Computed values

Calculations on rock-salt ZnO (space group Fm-3m) with DFT (r2SCAN) yield a volume of the unit cell (8 atoms) of 78.32 Å³.
Calculations on MgCaS2 (space group R-3m) with MACE-MPA-0 (machine-learned potential) yield a volume of the unit cell (hexagonal axes) of 245.5 Å³ and a number of formula units Z of 3.